Calculated properties

| formula | symmetry | method | total magnetic moment per atom [Bohr magnetons per atom] |
|---|---|---|---|
| Y5Sb3 | P63/mcm, No. 193 | r²SCAN+rVV10 | 0.2 |
| zinc-blende ZnSe | F-43m | r²SCAN+rVV10 | 0.0 |